DFT results

PET-OMAD-S (machine-learned potential) gives ScAuO$_2$ in R$\bar{3}$m, no. 166 an entropy at 298.15 K of 99.44 J/(mol K).

DFT-PBEsol predicts that Cs2HgSnTe4 (cesium mercury tin telluride) in I-42m, tetragonal has an entropy at 298.15 K of 426.32 J/(mol K).

DFT-PBEsol gives 2H-Ag an entropy at 298.15 K of 41.73 J/(mol K). In experiments on Ag (fcc, Fm-3m), the standard entropy is 42.68 J/(mol K) (298 K).

DFT-PBEsol predicts that MoPt in P4/mmm, no. 123 has an entropy at 298.15 K of 71.66 J/(mol K).

PET-OMAD-S (machine-learned potential) predicts that RuB in P-6m2 has an entropy at 298.15 K of 32.34 J/(mol K).

DFT-r2SCAN predicts that Ca$_2$MgSe$_3$ in P$\bar{3}$m1, no. 164 has an entropy at 298.15 K of 205.20 J/(mol K).

DFT-PBEsol gives Ti$_2$S in P$\bar{3}$m1, no. 164 an entropy at 298.15 K of 71.73 J/(mol K).

DFT-PBEsol gives Ga$_2$BiAs in R3m, no. 160 an entropy at 298.15 K of 159.56 J/(mol K).

DFT-PBEsol gives NbB2 in R-3m an entropy at 298.15 K of 45.00 J/(mol K). When NbB2 (P6/mmm) is measured, the standard entropy is 37.7 J/(mol K) (298 K).

DFT-r2SCAN predicts that WB$_2$ in R$\bar{3}$m, no. 166 has an entropy at 298.15 K of 41.61 J/(mol K).

DFT-PBEsol predicts that MgCuP in P4/nmm, no. 129 has an entropy at 298.15 K of 87.69 J/(mol K).

DFT-PBEsol predicts that Cd$_2$SnS$_3$ in P$\bar{3}$m1, no. 164 has an entropy at 298.15 K of 235.32 J/(mol K).

DFT-PBEsol gives SrAgAs in P6$_3$/mmc, no. 194 an entropy at 298.15 K of 127.38 J/(mol K).

DFT-PBEsol predicts that InAlO$_3$ in P6$_3$/mmc, no. 194 has an entropy at 298.15 K of 80.40 J/(mol K).

DFT-r2SCAN predicts that Mg4SiGe in R-3m has an entropy at 298.15 K of 160.38 J/(mol K).

PET-OMAD-S (machine-learned potential) predicts that wurtzite AlAs in P63mc has an entropy at 298.15 K of 56.90 J/(mol K). Measurements on AlAs (cubic, F-43m) find a standard entropy of 60.2 J/(mol K) (298 K).